| Formula | Space group | System | Theory | Remark | Calculated band gap [eV] | lab value |
|---|---|---|---|---|---|---|
| LiCu2Al | Fm-3m | on the lattice of LiAg2Al | r2SCAN meta-GGA | - | 0.00 | - |
| RbGeCl₂F | Cm, No. 8 | - | r²SCAN+rVV10 | - | 3.35 | - |
| monoclinic Na₂CO₃ | - | - | HSE06 hybrid DFT | - | 6.01 | - |
| KSiBO₄ | I4̄, No. 82 | - | HSE06 hybrid DFT | - | 7.19 | - |
| Ag2NdO4 | I41/a | - | DFT (PBE) | 4f levels left out | 0.00 | - |
| Zr3Re3Si2B | P-62m | - | DFT (PBEsol) | - | 0.00 | - |
| AlBN₂ | R3m, No. 160 | biaxially strained by -1.5% in the (0001) plane | DFT (PBEsol) | - | 2.60 | - |
| SnNa₃S₃ | C2/m, No. 12 | - | HSE06 hybrid DFT | - | 3.12 | - |
| TaNiAl2 | I4/mmm | at 6 GPa | DFT (PBEsol) | - | 0.00 | - |
| rock-salt NaBr | Fm-3m | +2% uniaxial strain along [001] | DFT (PBEsol) | - | 4.03 | unstrained NaBr (NaCl structure, Fm-3m): band gap 7.5 eV (approximate value) |
| graphite (C) | P6₃/mmc, No. 194 | uniaxially strained by -4.5% along [112̄0] | rev-vdW-DF2 | - | 0.00 | unstrained C (graphite, P63/mmc): band gap 0.0 eV (0 K) |
| Cd₃HgSe₄ | C2/m, No. 12 | - | HSE06 hybrid DFT | - | 2.02 | - |
| cubic InAgCs₂Cl₆ | - | - | PBE0@PBE | - | 3.18 | - |
| CsOCN | Ima2 | - | HSE06 hybrid DFT | - | 5.99 | - |
| BiCuCa₂O₄ | P4/mmm, No. 123 | - | PW91 | - | 0.00 | - |
| Pd₂Th₂P | I4/mmm, No. 139 | - | r²SCAN+rVV10 | - | 0.00 | - |